DFT results

According to DFT (r2SCAN), type-II clathrate Si (Fd-3m) has a per-atom electron population of the occupied Si(3p) states of 2.8 and an occupied Si 3p band center relative to the valence band maximum of -2.70 eV. At the DFT (r2SCAN) level, Cr₄N (Cmmm, #65) (2.5 GPa) shows a density of states within about 0.2 eV of the Fermi energy of 1.063 states/eV per atom. At the hybrid DFT (HSE06) level, a neutral germanium-site vacancy in BaAg₂GeS₄ (I222, #23) (32-atom cell, μi = μi(pure element)) (remark: doubtful: it includes the strain energy of another functional's geometry) shows a ΔEf of 4.76 eV. At the DFT (r2SCAN) level, VCoNiZn (F-43m) shows a bare Drude plasma energy of 2.57 eV, a lowest plasmon excitation energy of 15.79 eV, a solar absorptance at zero transmittance of 42 %, a VLT (10 nm film) of 13 % and a mean imaginary part of the interband dielectric function from 800 to 2500 nm of 27. At the r2SCAN+U level, FeGa2F9 (P-3m1) (remark: without LO-TO splitting) shows a highest optical phonon frequency at Γ of 699 cm⁻¹. At the DFT (r2SCAN) level, Na3Tl3SnO8 (R-3m) shows a per-atom electron population of the occupied Tl(6s) states of 0.8, an occupied Tl 6s band center relative to the valence band maximum of -4.93 eV, a per-atom electron population of the occupied Tl(6p) states of 0.7, an occupied Tl 6p band center relative to the valence band maximum of -2.55 eV, a per-atom electron population of the occupied Sn(5s) states of 0.7 and an occupied Sn 5s band center relative to the valence band maximum of -5.51 eV. At the r2SCAN+rVV10 level, Ti4CrAlC2 (P-6m2) shows a density of states within about 0.4 eV of the Fermi energy of 0.518 states/eV per atom, a spin polarization near EF of 16.85 % and a maximum local spin moment of 3.064 Bohr magnetons. According to DFT (r2SCAN), K₃LiP₂O₇ (C222₁, #20) has a maximum phonon frequency of 1181 cm⁻¹ and a highest longitudinal-optic mode frequency at the Brillouin zone centre of 1181 cm⁻¹. According to HSE06+SOC, BaSrAs₆ (Cm, #8) has an intrinsic Seebeck coefficient at 300 K with DOS scattering of 60 μV K⁻¹, an intrinsic Seebeck coefficient at 600 K with DOS scattering of 12 μV K⁻¹ and an intrinsic Seebeck coefficient at 900 K with DOS scattering of 6 μV K⁻¹. At the DFT (r2SCAN) level, Fe₅Rh₃ (Im3̄m, #229) shows a computed energy band gap of 0.00 eV. According to hybrid DFT (HSE06), ZrTiSe₄ (P2/m, #10) has a computed energy band gap of 0.41 eV. According to hybrid DFT (HSE06), Ni4BC (P4/mmm) has a lowest q = 0 optical phonon frequency ν_opt (minus sign if imaginary) of 58.46 cm⁻¹. At the HSE06 with r2SCAN's spin-orbit shift level, InOBr/MoₓW₁₋ₓSe₂ (x = 0.75) bilayer shows a computed energy gap of Mo₀.₇₅W₀.₂₅Se₂ of 1.78 eV and a computed energy gap of InOBr of 3.65 eV. According to DFT (r2SCAN), Cu₇Ag₂Au₂ (P1̄, #2) has a formation energy of 0.08 eV/atom. According to DFT (r2SCAN), Ca₂YbRuO₆ (P2₁/c, #14) (temperature: 300 K) has a lattice thermal conductivity (κl) along [100] of 3.8 W/(m K), a lattice thermal conductivity along the b axis of 3.7 W/(m K) and a κph ∥ c of 3.9 W/(m K). At the DFT (r2SCAN) level, NiZrWN₄ (I4/mcm, #140) shows a formation energy of -0.58 eV/atom. At the DFT (r2SCAN) level, YFe₄Ge₂ (P4₂/mnm, #136) shows a d ln M/d ln V of 0.72 and a bulk modulus of 120 GPa. According to DFT (r2SCAN), ZnAuO2 (R-3m) has a principal component of the electric field gradient at the zinc site of 1.03 ×10²¹ V/m², a zinc electric field gradient (EFG) asymmetry parameter of 0.00, an unsigned quadrupole coupling constant (QCC) of Zn of 3.03 MHz, a highest Zn NQR frequency of 0.910 MHz, a principal component of the electric field gradient at the oxygen site of 8.04 ×10²¹ V/m² and an oxygen electric field gradient (EFG) asymmetry parameter of 0.00. According to DFT (r2SCAN), SrAu₂Al₅ (Immm, #71) has a volume per atom of 19.5 Å³/atom. According to DFT (r2SCAN), Hf₆Zr₃N (Cmc2₁, #36) has a resistivity–mean free path product along the worst axis of 29.6 ×10⁻¹⁶ Ω m². According to DFT (r2SCAN), La₂Fe₂S₅ (Cmc2₁, #36) (temperature: 300 K) has a lattice thermal conductivity of 0.82 W/(m K), a lattice thermal conductivity without isotope scattering of 0.82 W/(m K), a lattice thermal conductivity at a crystallite size of 100 nm of 0.73 W/(m K), a lattice component of thermal diffusivity of 0.44 mm²/s, an isochoric heat capacity per unit volume of 1.86 MJ/(m³ K) and a heat-capacity-weighted anharmonic phonon linewidth as a percentage of frequency of 6.4. At the DFT (r2SCAN) level, Mg2ZnAl3 (P63/mmc) shows a shear modulus of 29 GPa and a modulus of elasticity of 77 GPa. At the r2SCAN+rVV10 level, CrS₂ (R3m, #160) shows an incompressibility of 41 GPa. Experimentally, SrAl4O7 (C2/c) has an optical gap of 5.11 eV (powder, doped with 15% Dy3+, combustion synthesis, UV absorption). At the DFT (r2SCAN) level, SrAl₄O₇ (C2/c, #15) shows a computed energy band gap of 4.47 eV.